InNb$_{2}$Ru$_{3}$ in P4/mmm, No. 123 by r2SCAN meta-GGA -> 5p orbital population per In atom (occupied states) 2.1, centroid of the occupied In 5p PDOS (E$_{F}$ = 0) -4.16 eV
Hg$_{2}$I$_{6}$In$_{2}$Th in C2/m, No. 12 by r2SCAN+rVV10 -> 5f orbital population per Th atom (occupied states) 0.6, barycentre of the filled part of the Th 5f band referenced to the valence band edge E$_{v}$ -1.45 eV, 5p orbital population per I atom (occupied states) 5.2, barycentre of the filled part of the I 5p band referenced to the valence band edge E$_{v}$ -2.07 eV
VI$_{2}$·2H$_{2}$O in P$\bar{1}$, No. 2 by r2SCAN+U+rVV10 -> 5p orbital population per I atom (occupied states) 5.5, barycentre of the filled part of the I 5p band referenced to the valence band edge E$_{v}$ -2.50 eV
EuAuSn in Imm2 by r2SCAN meta-GGA -> 5d orbital population per Eu atom (occupied states) 1.7, centroid of the occupied Eu 5d PDOS (E$_{F}$ = 0) -3.20 eV, 4f orbital population per Eu atom (occupied states) 6.9, centroid of the occupied Eu 4f PDOS (E$_{F}$ = 0) -0.33 eV, 5d orbital population per Au atom (occupied states) 9.6, centroid of the occupied Au 5d PDOS (E$_{F}$ = 0) -4.90 eV
BaCdSb$_{2}$ in I4/mmm, No. 139 by r2SCAN+rVV10 -> 5p orbital population per Ba atom (occupied states) 6.0, centroid of the occupied Ba 5p PDOS (E$_{F}$ = 0) -13.58 eV, 4d orbital population per Cd atom (occupied states) 10, centroid of the occupied Cd 4d PDOS (E$_{F}$ = 0) -9.39 eV, 5s orbital population per Sb atom (occupied states) 1.8, centroid of the occupied Sb 5s PDOS (E$_{F}$ = 0) -8.94 eV
La2BiF11 in Ibam by r2SCAN meta-GGA -> 6p orbital population per Bi atom (occupied states) 0.8, barycentre of the filled part of the Bi 6p band referenced to the valence band edge E$_{v}$ -4.10 eV, 2p orbital population per F atom (occupied states) 5.5, barycentre of the filled part of the F 2p band referenced to the valence band edge E$_{v}$ -1.55 eV
Ba$_{2}$GaInN in P2$_{1}$/m, No. 11 by r2SCAN+rVV10 -> 4s orbital population per Ga atom (occupied states) 1.1, centroid of the occupied Ga 4s PDOS (E$_{F}$ = 0) -6.39 eV, 4p orbital population per Ga atom (occupied states) 1.9, centroid of the occupied Ga 4p PDOS (E$_{F}$ = 0) -2.33 eV, 2p orbital population per N atom (occupied states) 4.5, centroid of the occupied N 2p PDOS (E$_{F}$ = 0) -2.36 eV
AlAu$_{4}$In$_{2}$Sr$_{2}$ in I4/mmm, No. 139 by r2SCAN meta-GGA -> 3p orbital population per Al atom (occupied states) 2.7, centroid of the occupied Al 3p PDOS (E$_{F}$ = 0) -3.40 eV
LaN$_{4}$PZn$_{2}$ in I$\bar{4}$2m, No. 121 by r2SCAN meta-GGA -> 3p orbital population per P atom (occupied states) 1.2, barycentre of the filled part of the P 3p band referenced to the valence band edge E$_{v}$ -5.42 eV, 2p orbital population per N atom (occupied states) 4.4, barycentre of the filled part of the N 2p band referenced to the valence band edge E$_{v}$ -3.20 eV
Ge$_{7}$Y$_{4}$ in C222$_{1}$, No. 20 by r2SCAN meta-GGA -> 4d orbital population per Y atom (occupied states) 2.2, centroid of the occupied Y 4d PDOS (E$_{F}$ = 0) -2.70 eV, 4s orbital population per Ge atom (occupied states) 1.4, centroid of the occupied Ge 4s PDOS (E$_{F}$ = 0) -8.86 eV, 4p orbital population per Ge atom (occupied states) 2.8, centroid of the occupied Ge 4p PDOS (E$_{F}$ = 0) -3.42 eV
C$_{10}$H$_{10}$N$_{4}$O$_{6}$Zn in P2$_{1}$/c, No. 14 by r2SCAN+rVV10 -> 2p orbital population per N atom (occupied states) 3.3, barycentre of the filled part of the N 2p band referenced to the valence band edge E$_{v}$ -4.28 eV, 1s orbital population per H atom (occupied states) 0.6, barycentre of the filled part of the H 1s band referenced to the valence band edge E$_{v}$ -6.44 eV
AlPd$_{4}$SnY$_{2}$ in P$\bar{3}$m1, No. 164 by r2SCAN meta-GGA -> 4d orbital population per Y atom (occupied states) 1.9, centroid of the occupied Y 4d PDOS (E$_{F}$ = 0) -2.53 eV, 4d orbital population per Pd atom (occupied states) 9.3, centroid of the occupied Pd 4d PDOS (E$_{F}$ = 0) -3.38 eV, 3p orbital population per Al atom (occupied states) 2.2, centroid of the occupied Al 3p PDOS (E$_{F}$ = 0) -2.80 eV
C$_{4}$H$_{7}$CdIN$_{2}$OS$_{2}$ in P2$_{1}$/c, No. 14 by r2SCAN+rVV10 -> 4d orbital population per Cd atom (occupied states) 10, barycentre of the filled part of the Cd 4d band referenced to the valence band edge E$_{v}$ -7.46 eV, 2p orbital population per C atom (occupied states) 2.5, barycentre of the filled part of the C 2p band referenced to the valence band edge E$_{v}$ -4.97 eV, 2p orbital population per O atom (occupied states) 4.3, barycentre of the filled part of the O 2p band referenced to the valence band edge E$_{v}$ -5.22 eV
C$_{3}$Ge$_{3}$Sc$_{4}$Ta$_{2}$ in C2/c, No. 15 by r2SCAN meta-GGA -> 3d orbital population per Sc atom (occupied states) 1.8, centroid of the occupied Sc 3d PDOS (E$_{F}$ = 0) -2.56 eV, 5d orbital population per Ta atom (occupied states) 3.8, 4s orbital population per Ge atom (occupied states) 1.5, centroid of the occupied Ge 4s PDOS (E$_{F}$ = 0) -8.59 eV, 4p orbital population per Ge atom (occupied states) 2.9
In$_{5}$TaZr$_{6}$ in Cmmm, No. 65 by r2SCAN meta-GGA -> 4d orbital population per Zr atom (occupied states) 3.1, centroid of the occupied Zr 4d PDOS (E$_{F}$ = 0) -1.56 eV, 5d orbital population per Ta atom (occupied states) 4.0, centroid of the occupied Ta 5d PDOS (E$_{F}$ = 0) -1.31 eV, 5s orbital population per In atom (occupied states) 1.1, centroid of the occupied In 5s PDOS (E$_{F}$ = 0) -6.13 eV
AgGe$_{4}$La$_{2}$Pt$_{3}$ in P$\bar{4}$m2, No. 115 by r2SCAN meta-GGA -> 5d orbital population per La atom (occupied states) 2.2, centroid of the occupied La 5d PDOS (E$_{F}$ = 0) -2.67 eV, 4f orbital population per La atom (occupied states) 0.2, centroid of the occupied La 4f PDOS (E$_{F}$ = 0) -2.00 eV, 5d orbital population per Pt atom (occupied states) 8.9, centroid of the occupied Pt 5d PDOS (E$_{F}$ = 0) -3.86 eV
MgZrAu4 in Cmmm by r2SCAN meta-GGA -> 4d orbital population per Zr atom (occupied states) 3.3, centroid of the occupied Zr 4d PDOS (E$_{F}$ = 0) -2.73 eV, 5d orbital population per Au atom (occupied states) 9.7, centroid of the occupied Au 5d PDOS (E$_{F}$ = 0) -4.83 eV
Ca2W2N5 in C2/m by r2SCAN meta-GGA -> 5d orbital population per W atom (occupied states) 3.7, centroid of the occupied W 5d PDOS (E$_{F}$ = 0) -5.56 eV, 2p orbital population per N atom (occupied states) 4.3, centroid of the occupied N 2p PDOS (E$_{F}$ = 0) -4.73 eV
HgO$_{2}$Zn in I$\bar{4}$2d, No. 122 by r2SCAN meta-GGA -> 5d orbital population per Hg atom (occupied states) 9.9, centroid of the occupied Hg 5d PDOS (E$_{F}$ = 0) -5.51 eV, 3d orbital population per Zn atom (occupied states) 9.9, centroid of the occupied Zn 3d PDOS (E$_{F}$ = 0) -4.63 eV, 2p orbital population per O atom (occupied states) 5.3, centroid of the occupied O 2p PDOS (E$_{F}$ = 0) -2.95 eV
C$_{28}$H$_{8}$F$_{10}$S$_{4}$ in P$\bar{1}$, No. 2 by r2SCAN+rVV10 -> 2p orbital population per F atom (occupied states) 5.0, barycentre of the filled part of the F 2p band referenced to the valence band edge E$_{v}$ -7.49 eV
C6H6N10O10 in P21/c by r2SCAN+rVV10 -> 2p orbital population per C atom (occupied states) 2.2, barycentre of the filled part of the C 2p band referenced to the valence band edge E$_{v}$ -4.92 eV, 1s orbital population per H atom (occupied states) 0.4, barycentre of the filled part of the H 1s band referenced to the valence band edge E$_{v}$ -7.09 eV, 2p orbital population per O atom (occupied states) 4.5, barycentre of the filled part of the O 2p band referenced to the valence band edge E$_{v}$ -3.26 eV
C$_{12}$H$_{15}$N$_{5}$O$_{5}$ in P$\bar{1}$, No. 2 by r2SCAN+rVV10 -> 2p orbital population per C atom (occupied states) 2.6, barycentre of the filled part of the C 2p band referenced to the valence band edge E$_{v}$ -5.63 eV, 1s orbital population per H atom (occupied states) 0.6, barycentre of the filled part of the H 1s band referenced to the valence band edge E$_{v}$ -5.97 eV, 2p orbital population per O atom (occupied states) 4.5, barycentre of the filled part of the O 2p band referenced to the valence band edge E$_{v}$ -3.91 eV
TiWZr in Imma, No. 74 by r2SCAN meta-GGA -> 4d orbital population per Zr atom (occupied states) 3.1, centroid of the occupied Zr 4d PDOS (E$_{F}$ = 0) -1.15 eV, 3d orbital population per Ti atom (occupied states) 2.8, centroid of the occupied Ti 3d PDOS (E$_{F}$ = 0) -1.16 eV, 5d orbital population per W atom (occupied states) 5.2, centroid of the occupied W 5d PDOS (E$_{F}$ = 0) -1.69 eV
Sb$_{3}$Sn$_{4}$ in R$\bar{3}$m, No. 166 by r2SCAN+rVV10 -> 5s orbital population per Sn atom (occupied states) 1.6, centroid of the occupied Sn 5s PDOS (E$_{F}$ = 0) -6.75 eV, 5p orbital population per Sn atom (occupied states) 2.3, centroid of the occupied Sn 5p PDOS (E$_{F}$ = 0) -3.36 eV, 5s orbital population per Sb atom (occupied states) 1.6, centroid of the occupied Sb 5s PDOS (E$_{F}$ = 0) -9.23 eV